Computed values

Compound, Space group, Case, Method, Result
Rb3SrHg2Cl9, P-3m1, -, r2SCAN+rVV10, minimum Hg–Cl interatomic distance 2.61 Å; minimum Sr–Cl interatomic distance 2.80 Å; minimum Rb–Cl interatomic distance 3.52 Å
RbNi4As3, P4/mmm, -, "r2SCAN+rVV10, from the optical spectrum", "ω_p,intra 4.04 eV"
Mg4NiSn, Immm, -, r²SCAN, compression modulus 50 GPa
Sr2Ir4Ga3Ge, P-4m2, -, r²SCAN, "bare plasma frequency ω_pl 3.97 eV; Fermi velocity v_F (rms) 5.03 ×10⁵ m/s; ρ_0λ product 16.7 ×10⁻¹⁶ Ω m²; smallest principal plasma frequency 2.62 eV; ω_p,max 4.49 eV; product of resistivity and electron mean free path along the most favourable axis 13.1 ×10⁻¹⁶ Ω m²"
In3BP3Sb, Amm2, -, r²SCAN, reciprocal of the direction-averaged inverse hole effective mass 0.118 m_e
ScMg2Rh3, P-3m1, -, r²SCAN, plasma frequency 6.0 eV; rms Fermi velocity √⟨v_F²⟩ 0.73 ×10⁶ m/s; density of states at the Fermi level for both spins 0.40 per eV per atom; λ_ep 0.13; transport EPC parameter 0.14; phonon energy at 50% of the integrated transport EPC strength λ_tr 16 meV
Cu3Si, Pm-3m, -, optB88-vdW, DOS within ~0.2 eV of E_F 0.309 states/eV per atom; mean Fermi speed 9.603 10⁵ m/s
β-Si3N4, P6_3/m, Al-for-Si substitution, r²SCAN, transition level ε(1-/0) measured from the VBM 0.18 eV